Q: What does r²SCAN give for Ni9CoCr2 [P4/mmm]?
A: The unscreened Drude plasma energy is 3.42 eV, the smallest principal Drude plasma energy ħω_p is 2.55 eV, the ħω of the lowest plasmon is 11.62 eV, the plasmonic figure of merit −ε′/ε″ at 633 nm is 0.41, the solar absorptance αs (opaque) is 31 % and the T_vis of a 10 nm film is 18 %.

Task: estimate the r2SCAN+rVV10 result for AgSrSb2 [Pnma].
Answer: unscreened Drude plasma energy 2.96 eV, smallest principal Drude plasma energy ħω_p 2.36 eV, ħω of the lowest plasmon 12.66 eV, solar absorptance αs (opaque) 52 %, T_vis of a 10 nm film 40 % and bandwidth of hyperbolic dispersion 0.00 eV

Task: estimate the r²SCAN result for Li3TiPt4 [I4/mmm].
Answer: unscreened Drude plasma energy 5.44 eV, smallest principal Drude plasma energy ħω_p 5.14 eV, ħω of the lowest plasmon 9.71 eV, plasmonic figure of merit −ε′/ε″ at 633 nm 0.68, solar absorptance αs (opaque) 31 % and T_vis of a 10 nm film 24 %

Task: estimate the r²SCAN result for GaAg2Sr [P63/mmc].
Answer: unscreened Drude plasma energy 5.94 eV, smallest principal Drude plasma energy ħω_p 3.27 eV, ħω of the lowest plasmon 3.19 eV, width of the transparency window above the plasmon 0.00 eV, plasmonic figure of merit −ε′/ε″ at 633 nm 1.0 and solar absorptance αs (opaque) 31 %

Q: What does r²SCAN give for BaPd4Ge4 [I4/m]?
A: The unscreened Drude plasma energy is 3.15 eV, the smallest principal Drude plasma energy ħω_p is 2.77 eV, the ħω of the lowest plasmon is 12.19 eV, the plasmonic figure of merit −ε′/ε″ at 633 nm is 0.41, the solar absorptance αs (opaque) is 41 % and the T_vis of a 10 nm film is 25 %.

Task: estimate the r²SCAN result for InRh2La2 [Immm].
Answer: unscreened Drude plasma energy 3.67 eV, smallest principal Drude plasma energy ħω_p 3.02 eV, ħω of the lowest plasmon 10.47 eV, solar absorptance αs (opaque) 45 %, T_vis of a 10 nm film 27 % and bandwidth of hyperbolic dispersion 0.00 eV

Task: estimate the r2SCAN+rVV10 result for Bi12Rh4Ba [Im-3].
Answer: unscreened Drude plasma energy 2.25 eV, ħω of the lowest plasmon 13.11 eV, plasmonic figure of merit −ε′/ε″ at 633 nm 0.01, solar absorptance αs (opaque) 40 %, T_vis of a 10 nm film 15 % and average interband ε₂ between 800 and 2500 nm 33

Task: estimate the r²SCAN result for AuIrMg2 [I4/mmm].
Answer: unscreened Drude plasma energy 6.51 eV, smallest principal Drude plasma energy ħω_p 6.09 eV, ħω of the lowest plasmon 16.12 eV, plasmonic figure of merit −ε′/ε″ at 633 nm 0.51, solar absorptance αs (opaque) 33 % and T_vis of a 10 nm film 26 %